compound & symmetry & functional & volume of the unit cell [Å³] & number of atoms in the cell \\
\hline
Ca$_{2}$AgSi & Fm-3m, cubic & TM & 369.4 & 16 \\